r²SCAN run on YSc₂IrO₈ (yttrium scandium iridium oxide) (Cmmm, #65) finished: cohesive energy with SOC = 6.00 eV per atom
r²SCAN run on Ca₂AlTaO₆ (calcium aluminum tantalum oxide) (I4/m, #87) finished: cohesive energy with SOC = 6.58 eV per atom
r²SCAN run on LiHf₂N₃ (lithium hafnium nitride) (Cmcm, #63) finished: cohesive energy with SOC = 6.33 eV per atom
r²SCAN run on cubic perovskite KTaO₃ finished: cohesive energy with SOC = 6.30 eV per atom
r²SCAN run on NiHf₂S₄ (nickel hafnium sulfide) (Cm, #8) finished: cohesive energy with SOC = 5.58 eV per atom
r²SCAN run on Sc₃Hf₂ intermetallic (C2/c, #15) finished: cohesive energy with SOC = 4.78 eV per atom
r²SCAN run on Fe₂PtAl₃ intermetallic (P4/mmm, #123) finished: cohesive energy with SOC = 4.64 eV per atom
r²SCAN run on Sc₂IrAl₃ intermetallic (P6₃/mmc, #194) finished: cohesive energy with SOC = 5.07 eV per atom
r²SCAN run on Y₃TaO₇ (yttrium tantalum oxide) (Cmcm, #63) finished: cohesive energy with SOC = 7.32 eV per atom
r²SCAN run on Rb₂Os₃TaO₁₂ (rubidium osmium tantalum oxide) (R3̄m, #166) finished: cohesive energy with SOC = 5.40 eV per atom
r²SCAN run on CuTa₂O₆ (copper tantalum oxide) (Immm, #71) finished: cohesive energy with SOC = 6.55 eV per atom